Simulation summary

Within r²SCAN, HgHfF6 (R-3) (remark: doubtful: it relaxed to a cell whose proportions differ from the given one's by over 8%) is found to have a formation energy from the elements of -3.11 eV atom⁻¹.
Within r²SCAN, PtAu₂In₆ (Immm) is found to have a rigidity modulus of 27.6 GPa, a Young's modulus (Y) of 74.6 GPa, a Poisson's coefficient ν of 0.35, a ρ of 10.3 g/cm^3, a bulk modulus (K) of 84.8 GPa and a universal anisotropy index A^U of 0.10.
MgSn₃As₂Br₂ (P-3m1) was studied in r²SCAN+rVV10, where its average volume per atom equals 26.1 Å³/atom.
Within r²SCAN, CaLa₂MgRu (P4/mmm) is found to have an ε′(633 nm) of -6.6 and an imaginary part of the dielectric function at 633 nm of 13.
BaSr₂CoO₅ (I4/mcm) was studied in r²SCAN+U, where its Pugh ratio (K/G) equals 1.71, its speed of sound (longitudinal) equals 5.35 km s⁻¹, its shear wave velocity equals 3.07 km s⁻¹, its average acoustic velocity equals 3.41 km s⁻¹, its Debye temp. equals 408 K and its amorphous limit of the lattice thermal conductivity equals 1.0 W/mK.
Mg2Cu4Ga3 (Cmce) was studied in r²SCAN, where its formation energy from the elements equals -0.16 eV atom⁻¹.
Within HSE, CuAu-ordered copper indium disulfide (-1% isotropic strain within the (001) plane) is found to have an ε_zz (z normal to the (001) plane) of 1.288 %.
CaCo₂P₂ (P-3m1) was studied in r²SCAN, where its ρ equals 4.69 g/cm^3, its energy above the lowest-energy combination of other phases equals 95 meV/atom, its cohesive energy E_c equals 4.42 eV atom⁻¹ and its DOS at E_F equals 0.68 per eV per atom.
Within r²SCAN, Sc₂CoSi₂ (C2/m) is found to have a mean sphere-integrated spin moment per Co atom of 0.64 Bohr magnetons.
Within r²SCAN+rVV10, C12H10Br4 (P-1) is found to have a m_e* of 4.80 m_e.
Within r²SCAN, MnAu₄Sn (P4/mmm) is found to have a Mn-site V_zz of -2.17 ×10²¹ V/m², a Mn quadrupolar asymmetry parameter η_Q of 0.00, a size of the Mn NMR quadrupolar coupling C_Q of 17.3 MHz, a highest Mn NQR frequency of 5.19 MHz, a Sn-site V_zz of -6.92 ×10²¹ V/m² and a Sn quadrupolar asymmetry parameter η_Q of 0.00.
Within r²SCAN+rVV10 with HSE06 band edges, Pb(111) on top of LaGaO₃(120) is found to have a Φ_Bn of 1.96 eV.
Within r²SCAN, ordered YSe₀.₂S₀.₈ (C2/m) is found to have a computed bandgap energy of 0.00 eV.
Within r²SCAN, LaCo2Ge2 (I4/mmm) is found to have a K_0 of 105 GPa.
Within MACE-MPA-0 (machine-learned potential), Cs₃NbO₈ (I-42m) is found to have a modulus of rigidity (Hill average) of 12.37 GPa, a polycrystalline Young's modulus (Hill) of 32.81 GPa, an elastic stiffness coefficient c11 of 58.57 GPa, an elastic stiffness coefficient c12 of 20.74 GPa, an elastic stiffness coefficient c13 of 17.95 GPa and an elastic stiffness coefficient c33 of 52.26 GPa.
YAgTe₂ (R3m) (temperature: 900, bands: hse06, carriers: holes, doping: 19) was studied in AMSET without the carriers' screening of phonons (r²SCAN's bands fitted to HSE06's, with spin-orbit coupling), where its thermoelectric power from AMSET for 10¹⁹ holes/cm³ at 900 K equals 332 μV/K, its peak thermoelectric power factor (PF) for holes calculated with AMSET at 900 K equals 10.0 μW/(cm K²), its doping-optimised p-type AMSET power factor along the most favourable axis at 900 K equals 11.6 μW/(cm K²), its best-to-worst-axis S²σ ratio at 900 K from AMSET, at the hole concentration that maximises the best-axis S²σ equals 1.2 and its dimensionless figure of merit at 900 K, optimized over hole concentration, for an assumed phonon thermal conductivity equals 0.46.
Within r²SCAN, Pt₂Rh₂CuAl₃ (Pmmm) (3/3 SL) is found to have an average distance d_avg from Pt to the 8 nearest atoms of 2.627 Å.
BT2 (BaTi₂O₅) (C2) was studied in r²SCAN, where its α_a (300 K) equals 8.0 ppm/°C, its coefficient of linear thermal expansion (CLTE) parallel to b at 300 K equals 2.5 ppm/°C and its axial thermal expansivity α_c at 300 K equals 18.8 ppm/°C.
Within r²SCAN+D3(BJ)-ATM, a (100) slab of Li₂MgTiO₄ (I-4m2) (8.1 Å thick film) is found to have a surface energy of 0.94 J m-2.
The N_O defect in silver(I) metaphosphate (AgPO₃) (P2₁/c) (Wyckoff position 4e (0.43, 0.63, 0.29), at the chemical potential limit most favorable to the defect) was studied in r²SCAN with HSE06 band edges (remark: further charges may be stable), where its defect formation energy at the valence band maximum (q = 0) equals 2.82 eV and its defect formation energy at the valence band maximum (q = -1) equals 4.06 eV.
neighborite (sodium magnesium trifluoride) was studied in r²SCAN, where its NN Mg–F separation equals 1.98 Å and its NN Na–F separation equals 2.27 Å.
Sr₆PdZn (P-31c) was studied in r²SCAN, where its Pd 4d orbital occupancy per atom equals 9.8, its centre of gravity of the occupied Pd 4d states with respect to the Fermi energy equals -3.10 eV, its Zn 3d orbital occupancy per atom equals 10 and its centre of gravity of the occupied Zn 3d states with respect to the Fermi energy equals -7.53 eV.
Rb₂VBr₅ (I4mm) was studied in HSE, where its magnetic moment equals 0.25 μB/atom.
Within r²SCAN+rVV10, amorphous Hf60Zr33Sr7 oxide (remark: a learned potential made the glass; this method failed its lab check; its conductivities tend to be low) is found to have an Allen–Feldman thermal conductivity κ_AF at T = 600 K of 0.991 W/mK.